trigonal Cs2PdC2 [P-3m1, trigonal] / HSE06 hybrid DFT / theoretical minimum direct band gap: 2.61 eV
monoclinic La2MgTiO6 (lanthanum magnesium titanate) [P2_1/c, monoclinic] / vdW-DF-cx / theoretical minimum direct band gap: 3.25 eV
orthorhombic Sr2ScAlSe5 [Cmc2_1, orthorhombic] / r²SCAN+rVV10 / theoretical minimum direct band gap: 1.97 eV
tetragonal PdGeRuO6 [P4_2nm, tetragonal] / HSE06 hybrid DFT / theoretical minimum direct band gap: 1.83 eV
rhombohedral ScCm7Mo6O30 [R-3, rhombohedral] / r²SCAN+U / theoretical minimum direct band gap: 2.44 eV
BeIn2Br4 [P21/m] / r²SCAN+rVV10 / theoretical minimum direct band gap: 2.84 eV
monoclinic DyMoO4F [P2_1/c, monoclinic] / r2SCAN meta-GGA (remark: 4f levels left out) / theoretical minimum direct band gap: 4.29 eV
triclinic C18H42O2OsP2 [P-1, triclinic] / HSE06 hybrid DFT / theoretical minimum direct band gap: 3.65 eV / theoretical E_g (with SOC): 3.49 eV / theoretical smallest direct gap including spin–orbit coupling (SOC): 3.49 eV
orthorhombic PaCl3 [Cmcm, orthorhombic] / r²SCAN+rVV10 / theoretical minimum direct band gap: 0.55 eV / theoretical E_g (with SOC): 0.46 eV
β-silver metavanadate [Cm, monoclinic] / r²SCAN+rVV10 / theoretical minimum direct band gap: 1.69 eV
trigonal InSiSe3 [P-31m, trigonal] / HSE06 hybrid DFT / theoretical minimum direct band gap: 2.11 eV
triclinic C20H28N6O6S2 [P-1, triclinic] / HSE06 hybrid DFT / theoretical minimum direct band gap: 3.81 eV / theoretical E_g (with SOC): 3.81 eV
MgMn8Si10O30 [P1] / HSE06 hybrid DFT / theoretical minimum direct band gap: 1.81 eV
Ba6AmCl2F12 [P-6] / HSE06 hybrid DFT / theoretical minimum direct band gap: 2.69 eV
rhombohedral KMnP3O9 [R3, rhombohedral] / HSE06 hybrid DFT / theoretical minimum direct band gap: 5.34 eV
tetragonal ThSiO4 (thorium silicate) [I4_1/amd, tetragonal] / HSE06 hybrid DFT / theoretical minimum direct band gap: 7.00 eV